First-principles data

Formula, Functional, Spacing [Å]
K(110) on a TiC(110) (rock salt type) substrate, r²SCAN+rVV10, 2.40
Ni(111) on a PbF2(110) (fluorite type) substrate, r²SCAN+rVV10, 2.09
K(110) on a La-ended La2SiO5(010) (X1 oxyorthosilicate type) substrate, r²SCAN+rVV10, 2.16
Cr(110) on a CaMoO4(001) (scheelite type) substrate, r²SCAN+rVV10, 1.42
TiN(001) on an Y2O3(110) (bixbyite type) substrate, r²SCAN+rVV10, 2.19
CuPd(110) on a MgO(001) (rock salt type) substrate, r²SCAN+rVV10, 2.47
Cu(001) on an AlF3(11−20) (rhombohedral trifluoride type) substrate, r²SCAN+rVV10, 2.40